{"compound": "monoclinic Ag5F", "space_group": "Cm, #8", "method": "r2SCAN meta-GGA", "Bader partial charge averaged over Ag sites [e]": 0.15, "Bader partial charge averaged over F sites [e]": -0.75}
{"compound": "monoclinic Tl5SbSe4", "space_group": "C2/m, #12", "method": "r2SCAN+rVV10", "mean Bader atomic volume of thallium [Å3]": 31.1, "mean Bader atomic volume of antimony [Å3]": 22.4, "mean Bader atomic volume of selenium [Å3]": 30.7}